Calculated properties

r2SCAN predicts that Ca4ZrTi3Si4O20 (P-1) has a cell volume of 377.9 Å³ and a number of atoms in the cell of 32.
PBEsol predicts that BaLaTe2 (R-3m) has a cell volume (hexagonal axes) of 437.0 Å³ and a number of atoms in the cell of 12.
r2SCAN gives LiAl2 (Fm-3m) a unit cell volume (Z = 4) of 209.8 Å³.
LDA gives Y3Ir2Pd (P4/mmm) a cell volume (Z = 1) of 116.2 Å³.
r2SCAN predicts that Pb2LaF7 (Cm) has a unit cell volume (100 atoms) of 1570 Å³.
r2SCAN gives A15 V3Sb a unit cell volume (8 atoms) of 118.6 Å³.
revPBE+D3 predicts that L21 Co2TiAl has a unit-cell volume (16 atoms) of 188.3 Å³ and a volume per atom of 11.77 Å³.
r2SCAN predicts that CaLaPt4 (F-43m) has a volume of the unit cell of 463.7 Å³, a number of atoms in the cell of 24 and a volume per atom of 19.32 Å³.
PBEsol predicts that SrMg3S4 (Cmmm) has a unit cell volume of 314.7 Å³ and a number of formula units Z of 2.
rev-vdW-DF2 gives bcc indium a conventional cell volume of 55.14 Å³ and a number of atoms in the cell of 2.
r2SCAN+rVV10 predicts that manganese dibromide (P-3m1) has a conventional cell volume (Z = 1) of 79.59 Å³ and a volume per atom of 26.53 Å³.
PBE gives Ag5PdSn2 (Pmm2) a unit cell volume of 150.4 Å³, a number of formula units Z of 1 and a volume per atom of 18.80 Å³.
r2SCAN gives BaAg2Ga3 (Cmcm) a unit cell volume (Z = 4) of 525.6 Å³.
PBE predicts that α-magnesium metal has a unit-cell volume of 45.75 Å³ and a number of atoms in the cell of 2.
PET-OMat-S (machine-learned potential) gives Cd2STe (C2/m) a volume of the unit cell of 602.5 Å³ and a number of formula units Z of 6.
r2SCAN+U gives ordered Zr0.5Ti0.5O2 (I4_1/amd) a unit cell volume (24 atoms) of 295.9 Å³.
PET-OMAD-S (machine-learned potential) gives hcp metallic lithium (P6_3/mmc) a conventional cell volume (2 atoms) of 40.51 Å³ and a volume per atom of 20.25 Å³.
MS1 predicts that KAlO2 (I-42d) has a unit cell volume (16 atoms) of 234.8 Å³ and a volume per atom of 14.67 Å³.
LDA gives Cu2HgSiSTe2Se (Cm) a cell volume V (16 atoms) of 373.7 Å³.
PBE+D3(BJ) predicts that HgInSSe (P-6m2) has a conventional cell volume (4 atoms) of 109.0 Å³.
SCAN predicts that SrIr2As2 (I4/mmm) has a unit cell volume of 196.9 Å³ and a number of atoms in the cell of 10.
PET-OMat-S (machine-learned potential) predicts that BeMg3SeS3 (Cm) has a volume of the conventional unit cell of 346.6 Å³, a number of atoms in the cell of 16 and a volume per atom of 21.66 Å³.
PBE predicts that In2ScN3 (P-3m1) has a unit cell volume (6 atoms) of 74.61 Å³ and a volume per atom of 12.43 Å³.
optPBE-vdW predicts that MgNbCu4 (F-43m) has a unit cell volume of 341.4 Å³ and a number of formula units Z of 4.
r2SCAN predicts that ScNiSn (P-62c) has a unit cell volume (18 atoms) of 315.9 Å³ and a volume per atom of 17.55 Å³.
PET-OMat-S (machine-learned potential) predicts that CdSiSb2 (I-42d) has a conventional cell volume (16 atoms) of 500.8 Å³.
PBEsol predicts that HfTa2Nb2C5 (Cm) has a conventional cell volume (20 atoms) of 223.8 Å³.
HSE06 gives Heusler ScCu2Al a unit-cell volume of 239.2 Å³ and a number of formula units Z of 4.
r2SCAN+rVV10 gives Sn4PoSe3 (Pm) a unit cell volume (Z = 1) of 234.3 Å³.
PBEsol gives ScZrTi2P2 (I4mm) a unit-cell volume (Z = 2) of 191.9 Å³.
r2SCAN gives ZrNiPd2 (I4/mmm) a volume of the unit cell of 121.2 Å³ and a number of atoms in the cell of 8.
rVV10 gives ZrTaSnTe6 (Cm) a unit-cell volume (Z = 2) of 570.3 Å³ and a volume per atom of 31.68 Å³.